Calculated properties

- Sr₂Cu₂HfS₅ (strontium copper hafnium sulfide) (C2/m): DFT-r2SCAN unit cell volume 412.4 Å³, number of atoms in the cell 20
- CuFeSe₂ (copper iron selenide) (P4̄2m): vdW-DF2 unit cell volume 189.0 Å³, number of formula units Z 2
- La₂ICl₂ (C2/m): r²SCAN+rVV10 unit cell volume (20 atoms) 664.6 Å³, volume per atom 33.23 Å³
- Pt5Li (P4/mmm): HSEsol unit cell volume (6 atoms) 85.24 Å³, volume per atom 14.21 Å³
- Na₂CdSe₂ (sodium cadmium selenide) (P2₁/c): r²SCAN+rVV10 unit cell volume 499.2 Å³, number of atoms in the cell 20
- NaSi (sodium silicide) (P3m1): rev-vdW-DF2 unit cell volume 103.2 Å³, number of atoms in the cell 4
- KRb₃CdP₂ (potassium rubidium cadmium phosphide) (R3m): PET-OMat-S (machine-learned potential) unit cell volume (hexagonal axes) 849.4 Å³, number of formula units Z 3
- U-Co compound UCo₅ (R3̄m): DFT-r2SCAN unit cell volume (hexagonal axes) 709.0 Å³, number of formula units Z 9, volume per atom 13.13 Å³
- Y6PbGe3Si4 (P1): PET-OMAD-S (machine-learned potential) unit cell volume (Z = 1) 300.7 Å³, volume per atom 21.48 Å³
- HfCoGe (P4/nmm): r²SCAN+rVV10 unit cell volume (6 atoms) 90.23 Å³
- NbPdSi (niobium palladium silicide) (P6̄2m): PET-OMat-S (machine-learned potential) unit cell volume 138.8 Å³, number of atoms in the cell 9, volume per atom 15.42 Å³
- Ta-Nb-Cu-In compound TaNb₂Cu₆In₃ (Cmmm): DFT-PBEsol unit cell volume (Z = 2) 367.1 Å³
- NaAgBrCl (P-6m2): HSEsol unit cell volume (Z = 1) 109.0 Å³
- KRhH₂Cl₈ (P1̄): r²SCAN+rVV10 unit cell volume 259.8 Å³, number of formula units Z 1
- La₂Te (lanthanum telluride) (R3̄m): DFT-PBEsol unit cell volume (hexagonal axes) 330.8 Å³, number of atoms in the cell 9
- CdGeAs₂ (Fdd2): DFT-PBE unit cell volume 840.4 Å³, number of atoms in the cell 32
- Au₂GeP₃ (Pc): DFT-r2SCAN unit cell volume 232.0 Å³, number of atoms in the cell 12
- BeCN₂ (P4₂/mmc): DFT-r2SCAN unit cell volume (8 atoms) 112.9 Å³, volume per atom 14.11 Å³
- Mn-Ni compound Mn₃Ni (P4/mmm): DFT-r2SCAN unit cell volume (8 atoms) 108.2 Å³
- RbMgP (rubidium magnesium phosphide) (P4/nmm): DFT-PBE unit cell volume (Z = 2) 164.3 Å³
- YSc₂Hf₃CN₅ (Cm): DFT-PBEsol unit cell volume 285.7 Å³, number of atoms in the cell 24, volume per atom 11.90 Å³
- Rb₂SeCl₆ (Fm3̄m): DFT-PBEsol unit cell volume (Z = 4) 994.2 Å³
- antiperovskite Li3OBr (Pm-3m): r²SCAN+D4 unit cell volume 61.15 Å³, number of atoms in the cell 5, volume per atom 12.23 Å³
- Ag₂Al₂SSe₃ (C2): SOGGA11 unit cell volume 390.4 Å³, number of formula units Z 2
- GaAl3SbAs3 (Pmm2): DFT-r2SCAN unit cell volume 194.7 Å³, number of atoms in the cell 8, volume per atom 24.33 Å³
- InAl₃NAs₃ (Pmm2): PET-OMAD-S (machine-learned potential) unit cell volume 164.0 Å³, number of atoms in the cell 8
- Li₂CuAlSi₂ (lithium copper aluminum silicide) (P4̄m2): DFT-r2SCAN unit cell volume (Z = 1) 95.88 Å³
- Rb₂CsKAg₄Te₄ (C2/m): PET-OMAD-S (machine-learned potential) unit cell volume 808.7 Å³, number of formula units Z 2
- TiSi (Cmmm): DFT (LDA) unit cell volume (Z = 2) 55.01 Å³
- ScZrSe₃ (scandium zirconium selenide) (P6̄c2): DFT-r2SCAN unit cell volume 243.7 Å³, number of atoms in the cell 10, volume per atom 24.37 Å³
- rock-salt ScN (Fm-3m): rev-vdW-DF2 unit cell volume 90.40 Å³, number of formula units Z 4
- CrFeB₃ (chromium iron boride) (Cmcm): DFT-r2SCAN unit cell volume (20 atoms) 156.8 Å³